Simulation summary

At the r2SCAN with HSE06 band edges level, an O self-interstitial in C-type lutetium pyrosilicate (remark: further charges may be stable) shows a transition level ε(+/2+) measured from the VBM of 0.35 eV, a transition level ε(+/2+) measured down from the CBM of 6.19 eV, a transition level ε(0/+) measured from the VBM of 1.19 eV, a transition level ε(0/+) measured down from the CBM of 5.35 eV, a transition level ε(2-/0) measured from the VBM of 2.60 eV and a transition level ε(2-/0) measured down from the CBM of 3.93 eV. According to r2SCAN with HSE06 band edges, an O vacancy in orthorhombic NbVO$_{5}$ (space group Pnma, no. 62) (site 4a at 0 0 0) (remark: further charges may be stable; The perfect crystal gains by a distortion that a defect or a carrier set off in another calculation, so it is probably unstable at 0 K, and these numbers are for the undistorted form) has a transition level ε(+/2+) measured from the VBM of 3.07 eV. According to r2SCAN+rVV10 with HSE06 band edges, substitutional Mg on the Sc site in rhombohedral scandium triiodide (ScI$_{3}$) (space group R-3, no. 148) (remark: further charges may be stable) has a transition level ε(-/0) measured from the VBM of 0.66 eV and a transition level ε(-/0) measured down from the CBM of 2.38 eV. According to HSE06, a F vacancy in tetragonal arsenic pentafluoride (AsF$_{5}$) (space group I4/m, no. 87) (remark: By its imaginary polar vibration the perfect crystal would distort at 0 K, and these numbers are for the undistorted form) has a transition level ε(0/+) measured from the VBM of 4.37 eV, a transition level ε(0/+) measured down from the CBM of 2.35 eV, a transition level ε(-/0) measured from the VBM of 4.47 eV and a transition level ε(-/0) measured down from the CBM of 2.25 eV. According to HSE06, substitutional N on the O site in tetragonal germanium oxide (remark: the host may rearrange around N_O(+4)) has a transition level ε(0/4+) measured from the VBM of 0.39 eV and a transition level ε(0/4+) measured down from the CBM of 3.35 eV. At the HSE06 level, interstitial Au in SrAu2S2 (space group I41/amd) shows a transition level ε(3-/2-) measured from the VBM of 2.41 eV and a transition level ε(3-/2-) measured down from the CBM of 0.01 eV. At the HSE06 level, substitutional P on the Si site in tetragonal hafnium orthosilicate (HfSiO$_{4}$) (space group I4$_{1}$/amd, no. 141) shows a transition level ε(-/+) measured from the VBM of 5.72 eV and a transition level ε(-/+) measured down from the CBM of 1.52 eV. According to DD-RSH-CAM, a Se vacancy in monoclinic ordered AgGaTe$_{1.5}$Se$_{0.5}$ (space group C2, no. 5) has a transition level ε(0/2+) measured from the VBM of 0.29 eV, a transition level ε(0/2+) measured down from the CBM of 1.28 eV, a transition level ε(-/0) measured from the VBM of 0.91 eV, a transition level ε(-/0) measured down from the CBM of 0.66 eV, a transition level ε(2-/-) measured from the VBM of 1.26 eV and a transition level ε(2-/-) measured down from the CBM of 0.31 eV. According to r2SCAN with HSE06 band edges, substitutional Ga on the Sn site in monoclinic tin(IV) sulfite (Sn(SO$_{3}$)$_{2}$) (space group P2$_{1}$/c, no. 14) (remark: further charges may be stable) has a transition level ε(-/0) measured from the VBM of 1.91 eV and a transition level ε(-/0) measured down from the CBM of 2.47 eV. According to DD-RSH-CAM, substitutional Mg on the Y site in orthorhombic perovskite YGaO$_{3}$ has a transition level ε(-/0) measured from the VBM of 1.59 eV and a transition level ε(-/0) measured down from the CBM of 5.41 eV. At the HSE06 level, Cu vacancy in LaCuOS (space group P4/nmm) shows a transition level ε(-/0) measured from the VBM of 0.04 eV and a transition level ε(-/0) measured down from the CBM of 2.85 eV. At the HSE06 level, substitutional F on the O site in hexagonal LiTaO$_{2}$ (space group P6$_{3}$/mmc, no. 194) (remark: further charges may be stable) shows a transition level ε(-/+) measured from the VBM of 1.48 eV and a transition level ε(-/+) measured down from the CBM of 1.22 eV. At the r2SCAN with HSE06 band edges level, a P self-interstitial in 3C-gallium(III) phosphide shows a transition level ε(-/0) measured from the VBM of 1.34 eV and a transition level ε(-/0) measured down from the CBM of 0.93 eV. According to r2SCAN with HSE06 band edges, Ti on the Pb site in monoclinic PbTi$_{3}$O$_{7}$ (space group P2$_{1}$/m, no. 11) (remark: further charges may be stable) has a transition level ε(+/2+) measured from the VBM of 2.86 eV. At the HSE06 level, substitutional Al on the Mg site in hexagonal magnesium imide (MgNH) (space group P6/m, no. 175) (site 6k at 0.13 0.72 0.5) shows a transition level ε(0/+) measured from the VBM of 3.39 eV and a transition level ε(0/+) measured down from the CBM of 0.12 eV. According to PBE0, a defect pair of substitutional Mg on the Al site and substitutional Ge on the Al site in sapphire (aluminium oxide) (remark: some electrons of Ge_Al–Mg_Al(-3) may be the host's own; some electrons of Ge_Al–Mg_Al(-4) may be the host's own) has a transition level ε(4-/3-) measured from the VBM of 8.46 eV. At the r2SCAN+rVV10 with HSE06 band edges level, H at an interstitial site in trigonal ordered MgTe$_{0.5}$Se$_{0.5}$ (space group P3m1, no. 156) shows a transition level ε(-/+) measured from the VBM of 1.33 eV and a transition level ε(-/+) measured down from the CBM of 1.34 eV. According to r2SCAN with HSE06 band edges, H at an interstitial site in monoclinic Lu$_{6}$Ge$_{4}$O$_{17}$ (space group P2/c, no. 13) has a transition level ε(-/+) measured from the VBM of 3.69 eV and a transition level ε(-/+) measured down from the CBM of 1.69 eV. According to DD-RSH-CAM, substitutional N on the O site in monoclinic CdPtGeO$_{5}$ (space group C2/c, no. 15) (site 8f at 0.11 0.21 0.62) has a transition level ε(-/0) measured from the VBM of 0.92 eV and a transition level ε(-/0) measured down from the CBM of 2.49 eV. At the r2SCAN with HSE06 band edges level, substitutional Nb on the Hf site in tetragonal ordered Hf$_{0.25}$Zr$_{0.75}$O$_{2}$ (space group I-42m, no. 121) shows a transition level ε(-/0) measured from the VBM of 4.48 eV. According to r2SCAN with HSE06 band edges, substitutional Sn on the Sb site in half-Heusler yttrium platinum antimonide (remark: Its formation energy is below zero at every Fermi level, so either the crystal takes up this defect in bulk, or a competing phase that would limit it isn't listed) has a transition level ε(-/0) measured from the VBM of 0.01 eV and a transition level ε(-/0) measured down from the CBM of 0.78 eV. According to HSE06, substitutional Ca on the Y site in orthorhombic yttrium sesquiselenide (Y$_{2}$Se$_{3}$) (space group Fddd, no. 70) (site 16g at 0.12 0.12 0.38) has a transition level ε(-/0) measured from the VBM of 0.04 eV and a transition level ε(-/0) measured down from the CBM of 2.03 eV. According to HSE06, Ag on the Nb site in orthorhombic AgNb$_{3}$O$_{8}$ (space group Ibam, no. 72) (site 8j at 0.24 0.23 0) (remark: further charges may be stable) has a transition level ε(0/+) measured from the VBM of 0.10 eV, a transition level ε(0/+) measured down from the CBM of 2.94 eV, a transition level ε(2-/0) measured from the VBM of 0.64 eV, a transition level ε(2-/0) measured down from the CBM of 2.40 eV, a transition level ε(3-/2-) measured from the VBM of 1.25 eV and a transition level ε(3-/2-) measured down from the CBM of 1.79 eV. According to r2SCAN with HSE06 band edges, a Li vacancy in orthorhombic LiZn(CO$_{3}$)(OH) (space group Pmn2$_{1}$, no. 31) (remark: further charges may be stable) has a transition level ε(-/0) measured from the VBM of 1.91 eV and a transition level ε(-/0) measured down from the CBM of 4.01 eV. According to HSE06, substitutional N on the S site in tetragonal BaLa$_{2}$ZnS$_{5}$ (space group I4/mcm, no. 140) (site 16l at 0.15 0.65 0.36) has a transition level ε(+/2+) measured from the VBM of 0.58 eV, a transition level ε(+/2+) measured down from the CBM of 1.75 eV, a transition level ε(-/+) measured from the VBM of 0.91 eV and a transition level ε(-/+) measured down from the CBM of 1.42 eV. At the HSE06 level, a Ca vacancy in calcium metagermanate perovskite (space group Pnma, no. 62) shows a transition level ε(2-/2+) measured from the VBM of 1.10 eV and a transition level ε(2-/2+) measured down from the CBM of 2.79 eV. At the HSE06 level, a N vacancy in cubic ordered Ga$_{0.75}$Al$_{0.25}$N (space group P-43m, no. 215) shows a transition level ε(-/0) measured from the VBM of 3.57 eV and a transition level ε(-/0) measured down from the CBM of 0.06 eV. According to r2SCAN with HSE06 band edges, interstitial H in OsTe2 (space group Pnnm) has a transition level ε(0/+) measured from the VBM of 1.11 eV and a transition level ε(0/+) measured down from the CBM of 0.01 eV. According to HSE06, a Si self-interstitial in trigonal Tb$_{2}$SiCl$_{2}$ (space group P-3m1, no. 164) (remark: further charges may be stable; 4f levels left out) has a transition level ε(+/2+) measured from the VBM of 0.15 eV, a transition level ε(+/2+) measured down from the CBM of 0.03 eV, a transition level ε(0/+) measured from the VBM of 0.19 eV and a transition level ε(0/+) measured down from the CBM of 0.00 eV. According to HSE06, Cd on Ga's site next to P on N's site in wurtzite GaN (space group P63mc) (remark: Cd_Ga–P_N can rearrange into a lower defect) has a transition level ε(-/0) measured from the VBM of 1.28 eV and a transition level ε(-/0) measured down from the CBM of 1.91 eV. At the HSE06 level, Ho on Ba's site in BaZn(BO3)F (space group P-6) (remark: 4f levels left out) shows a transition level ε(-/+) measured from the VBM of 4.63 eV and a transition level ε(-/+) measured down from the CBM of 0.84 eV. According to r2SCAN+rVV10 with HSE06 band edges, Sn on Mg's site in MgBeSn2As4 (space group I-4) (remark: further charges may be stable) has a transition level ε(+/2+) measured from the VBM of 1.12 eV and a transition level ε(+/2+) measured down from the CBM of 0.14 eV.